First-principles data

PBEsol predicts that W2V4C5Si (P3m1) has an average DOS within approximately ±0.4 eV of the Fermi level of 0.639 states/eV per atom, a G_VRH of 161.0 GPa, an E_VRH of 408.8 GPa, a C11 of 498.2 GPa, a C12 of 195.8 GPa and a C13 of 156.9 GPa.